First-principles data

Task: estimate the PET-OMat-S (machine-learned potential) result for RuCoSi2 (P21).
Answer: conventional cell volume (Z = 2) 97.02 Å³

Task: estimate the r2SCAN+rVV10 result for HfZrSnO₆ (No. 2).
Answer: conventional cell volume 843.1 Å³ and number of atoms in the cell 72

Task: estimate the DFT-PBEsol result for V₂PdAu₅ (No. 139).
Answer: conventional cell volume 258.3 Å³, number of atoms in the cell 16 and volume per atom 16.15 Å³

Task: estimate the rev-vdW-DF2 result for (CH₃F)₂(Cl₂) (No. 12).
Answer: conventional cell volume (24 atoms) 321.4 Å³